Computed values

Formula, Symmetry, Case, Functional, Remark, Result
Ti5As3, Pnma, -, DFT (PBEsol), -, electron-phonon coupling parameter λep 0.61; partial λ of the lowest three phonon branches relative to λ_tot 9 %; critical temperature for superconductivity 3.2 K; superconducting critical temperature Tc (anisotropic calculation) 3.2 K; Tc (McMillan) 3.5 K; critical temperature Tc estimated with the Allen–Dynes equation 3.6 K
Y6Sn2SbSe3, C2/m, -, r2SCAN+rVV10, "metallic, and in good metals electrons carry most of the heat", Pugh ratio (K/G) 1.62; vl 4.59 km/s; speed of sound (transverse waves) 2.67 km/s; vm 2.96 km/s; θD 294 K; minimum phonon thermal conductivity 0.61 W/mK
Y2NiZn, P21/m, -, r2SCAN meta-GGA, -, a-axis length 5.824 Å; unit-cell edge length b 4.394 Å; cell parameter along the c axis 7.312 Å; mass density 5.802 g cm⁻³; average distance from each atom to its closest neighbor 2.755 Å; angle β between the conventional lattice vectors a and c 112.6 °
Y2FeO5, Pnma, -, r2SCAN+U, -, E_form -2.98 eV per atom
PbSb2Te4, R-3m, -, "AMSET without the carriers' screening of phonons (r2SCAN's bands fitted to HSE06's, with spin-orbit coupling)", -, "AMSET-predicted Seebeck coefficient α at 900 K for 10¹⁹ cm⁻³ electron doping -151 uV/K; intrinsic electron–polar-phonon scattering rate at 900 K 84.3 per ps; polar optical phonon (POP) fraction of intrinsic electron scattering at 900 K 89 %; σ (AMSET, ne = 10¹⁹ cm⁻³, T = 900 K) 248 S/cm"
HfTiGe, I4/mmm, -, HSE06 hybrid DFT, -, density of states within about 0.2 eV of the Fermi energy 0.674 states/eV per atom
CaAgGa2Al, I-4m2, -, r2SCAN meta-GGA, -, elastic tensor component C11 108 GPa; elastic tensor component C12 31.3 GPa; elastic tensor component C13 55.7 GPa; elastic tensor component C33 126 GPa; elastic tensor component C44 38.5 GPa; elastic tensor component C66 30.0 GPa
Ba4PdAu3, Pmm2, -, r2SCAN meta-GGA, -, mean Ba Bader volume 29.9 Å^3; mean Pd Bader volume 34.1 Å^3; mean Au Bader volume 36.6 Å^3
Cs2SrSnO4, I-4, -, r2SCAN meta-GGA, -, ab-plane hole mass 4.0 m_0; mh* (∥ c) 12 m_0
Y4GeAsS2, P2/m, -, r2SCAN meta-GGA, -, Vzz(Ge) 0.87 ×10²¹ V/m²; (Vxx − Vyy)/Vzz at the Ge site 0.06; magnitude of the Ge quadrupole coupling constant 4.14 MHz; highest NQR transition frequency for Ge 0.690 MHz; Vzz(As) 2.08 ×10²¹ V/m²; (Vxx − Vyy)/Vzz at the As site 0.42
zinc telluride (ZnTe), F-43m, electron carriers, PBEsol on HSE06 bands with spin–orbit coupling, -, total DOS mass md* at T = 300 K 0.12 m_0; effective DOS N_eff (T = 300 K) 0.10 ×10¹⁹ per cm³; modelled thermoelectric power at 1 × 10¹⁸ carriers/cm³ and 300 K -200 uV/K; modeled maximum power factor at 300 K 8.7 μW/(cm K²); ε∞ 7.50; total dielectric constant (electronic + ionic) 10.0
(H3O)Al(H5O2)F5·2H2O, Pc, -, r2SCAN+rVV10, -, atomic volume 7.9 Å^3/atom
Al5As4Sb, I-4, "+2.25% uniaxial strain along [001], other dimensions held", GFN1-xTB (tight binding), -, total energy per atom referenced to zero strain 3.127 meV/atom; uniaxial normal stress (compression negative) 1.969 GPa
NaLaIn2I6, R3, -, GW (G₀W₀@r2SCAN), -, theoretical bandgap 4.46 eV
Nb2TiTaC4, P3m1, -, MACE-MPA-0 (machine-learned potential), -, frequency of the lowest Γ-point optical mode (negative values denote imaginary frequencies) 98.29 cm^-1
Ga3Al3P2Sb4, P3m1, -, PET-MAD-S 1.6 (machine-learned potential), -, bulk modulus B0 56 GPa
Tl2NiAsF6, P-1, -, HSE06 hybrid DFT, -, max abs(m) in Ni atomic spheres 1.75 μ_B; max abs(m) in As atomic spheres 0.21 μ_B
La4BiSbAs2, P2/m, -, r2SCAN+rVV10, -, N(EF) including spin-orbit coupling 0.09 per eV per atom
C2H6O2S, Cmcm, -, r2SCAN+rVV10, -, shear modulus μ 9.3 GPa; Young's modulus E 22.9 GPa; transverse contraction ratio 0.23; mass density 1.59 g cm⁻³; bulk modulus −V(∂P/∂V) 13.8 GPa; universal anisotropy factor AU 0.36
Ti6ScInN2, P4/mmm, -, r2SCAN meta-GGA, -, mass density 5.248 g cm⁻³; average distance from each atom to its closest neighbor 2.278 Å; a-axis length 4.223 Å; cell parameter along the c axis 8.428 Å; Sc-site bond length averaged over the 12 nearest neighbours 2.988 Å
Pb4SnSTe4, I4mm, -, r2SCAN meta-GGA, -, a-axis length 4.540 Å; cell parameter along the c axis 32.34 Å; mass density 7.423 g cm⁻³; average distance from each atom to its closest neighbor 3.031 Å
Ag12Sb4S13, I-43m, -, r2SCAN meta-GGA, -, DOS at the Fermi level 0.85 per eV per atom
LaIrGeSi2, I4mm, -, r2SCAN meta-GGA, -, elastic tensor component C11 221 GPa; elastic tensor component C12 68.0 GPa; elastic tensor component C13 77.4 GPa; elastic tensor component C33 221 GPa; elastic tensor component C44 61.4 GPa; elastic tensor component C66 64.0 GPa
RbTl3In2Br6, C2/m, -, HSE06 hybrid DFT, -, "theoretical direct band gap 2.65 eV; bandgap calculated with spin–orbit coupling (SOC) 2.50 eV; theoretical direct gap Eg,dir with spin-orbit coupling included 2.52 eV"
Ti2PtAl3, P63/mmc, -, vdW-DF-C09, doubtful: it includes the strain energy of another functional's geometry, E_form -0.65 eV per atom
V4Mn5Ga, P4/mmm, -, r2SCAN meta-GGA, -, elastic tensor component C11 168 GPa; elastic tensor component C12 49.2 GPa; elastic tensor component C13 45.0 GPa; elastic tensor component C33 246 GPa; elastic tensor component C44 85.1 GPa; elastic tensor component C66 95.9 GPa
In6GaBi4, P-6m2, -, r2SCAN+rVV10, -, indium 5s occupation number per atom 1.4; DOS-weighted average of E − EF over occupied In 5s states -4.61 eV; indium 5p occupation number per atom 1.7; gallium 4s occupation number per atom 1.4; DOS-weighted average of E − EF over occupied Ga 4s states -5.34 eV; gallium 4p occupation number per atom 1.7
Li2LaAlO4, I-42m, -, r2SCAN meta-GGA, -, average QTAIM charge of Li 0.89 e; average QTAIM charge of La 2.13 e; average QTAIM charge of Al 2.54 e; average QTAIM charge of O -1.61 e
Ta5Mo4Rh, P4/mmm, -, r2SCAN meta-GGA, -, maximum ρλ over the transport axes 18.1 ×10⁻¹⁶ Ω m²
C15 NdMg2(111) on an antifluorite Be2C(111) substrate, -, -, r2SCAN+rVV10 with HSE06 band edges, this method failed a lab check: a barrier's change between two metals on one substrate; 4f levels left out, electron barrier height 0.857 eV; hole barrier height 1.05 eV
orthorhombic lead dichloride, -, "(110) face, 5.4 Å film", mTASK, -, surface IP 7.20 eV
SrRhBN, P4/nmm, -, r2SCAN meta-GGA, -, DOS at the Fermi level 0.28 per eV per atom